Simulation summary

* RbKBeBr₄ (space group P2₁/m): r2SCAN+rVV10 K quadrupolar coupling magnitude 1.65 MHz, highest nuclear quadrupole resonance frequency of potassium 0.918 MHz, beryllium electric field gradient (V_zz) 0.073 ×10²¹ V/m², (V_xx − V_yy)/V_zz at the Be site 0.26, Be quadrupolar coupling magnitude 0.093 MHz, highest nuclear quadrupole resonance frequency of beryllium 0.047 MHz
* Cu₂HgGeSe₂S₂ (space group C2): r2SCAN meta-GGA Cu–S nearest-neighbor distance 2.27 angstrom, Ge–S nearest-neighbor distance 2.27 angstrom, Ge–Se nearest-neighbor distance 2.39 angstrom, Hg–S nearest-neighbor distance 2.60 angstrom